Computed values

r2SCAN+rVV10 predicts that amorphous Ge14Sb5Te81 (remark: a learned potential made the glass; this method failed its lab check; its conductivities tend to be low) has a Allen-Feldman thermal conductivity at 300 K of 0.133 W/(m K) and a thermal diffusivity at 300 K of 0.118 mm²/s.
r2SCAN+rVV10 predicts that amorphous 58.4HfO2–29.2SiO2–12.4La2O3 (mol%) (remark: a learned potential made the glass; this method failed its lab check; its conductivities tend to be low) has a Allen-Feldman thermal conductivity at 300 K of 0.677 W/(m K) and a thermal diffusivity at 300 K of 0.299 mm²/s.
r2SCAN+rVV10 gives amorphous C52H48 (1.716 g/cc) (remark: a learned potential made the glass; this method failed its lab check; its conductivities tend to be low) a Allen-Feldman thermal conductivity at 300 K of 0.886 W/(m K) and a thermal diffusivity at 300 K of 0.477 mm²/s.
r2SCAN+rVV10 predicts that amorphous Si$_{0.7}$Sr$_{0.24}$Al$_{0.06}$O$_{0.41}$N$_{0.88}$ (remark: a learned potential made the glass; this method failed its lab check; its conductivities tend to be low) has a Allen-Feldman thermal conductivity at 300 K of 0.835 W/(m K) and a thermal diffusivity at 300 K of 0.434 mm²/s.